First-principles data

Task: estimate the r2SCAN+D3 result for NiAs-type NiS (remark: D3 may have made this false).
Answer: volume of the unit cell (4 atoms) 55.24 Å³ and volume per atom 13.81 Å³

Task: estimate the HISS+SOC result for C4TaV2W (P2/m).
Answer: volume of the unit cell (Z = 1) 76.45 Å³

Task: estimate the r2SCAN+rVV10 result for CrSe8Te3 (P-3m1).
Answer: volume of the unit cell 309.1 Å³ and number of formula units Z 1

Task: estimate the r2SCAN meta-GGA result for GaHf9In2 (P4/mmm).
Answer: volume of the unit cell 251.3 Å³, number of formula units Z 1 and volume per atom 20.94 Å³

Q: What does PET-OMat-S (machine-learned potential) give for CaS2Sn (Cmmm) (remark: doubtful: the cell's symmetry or starting geometry may have kept it from a lower structure)?
A: The volume of the unit cell is 194.6 Å³ and the number of atoms in the cell is 8.

Q: What does GGA-PBEsol give for AuCaZn (Pnma)?
A: The volume of the unit cell (12 atoms) is 246.8 Å³.

Task: estimate the optPBE-vdW result for CuMoPt2 (Cmmm).
Answer: volume of the unit cell (Z = 2) 118.6 Å³

Task: estimate the r2SCAN+rVV10 result for NaPb2S4Sb (Cm).
Answer: volume of the unit cell (16 atoms) 412.3 Å³

Task: estimate the r2SCAN+D3(BJ)-ATM result for Au4BaO4Sr (I-4m2).
Answer: volume of the unit cell 362.5 Å³ and number of formula units Z 2

Task: estimate the GGA-PBE result for FeB-type TiSi (Pnma).
Answer: volume of the unit cell (Z = 4) 119.3 Å³

Q: What does r2SCAN meta-GGA give for CaLuO13Si3Y3 (P6_3)?
A: The volume of the unit cell is 510.3 Å³ and the number of atoms in the cell is 42.

Q: What does GGA-PBE give for BCeNNi (P4/nmm)?
A: The volume of the unit cell (8 atoms) is 97.28 Å³.

Q: What does PET-OMATPES (a learned potential that was trained on r2SCAN), at its own relaxed structure and not DFT's give for wurtzite CdSe (P6_3mc)?
A: The volume of the unit cell (Z = 2) is 116.0 Å³.

Q: What does PBEsol+D3 give for MgOF (C2/m)?
A: The volume of the unit cell is 116.8 Å³ and the number of formula units Z is 4.

Task: estimate the rMS-RPBEl result for B6Nb2W (R-3m).
Answer: volume of the unit cell (hexagonal axes) 245.5 Å³ and number of formula units Z 3

Q: What does GGA-PBE give for Cu4MgZr3 (Im-3m)?
A: The volume of the unit cell (Z = 2) is 274.7 Å³.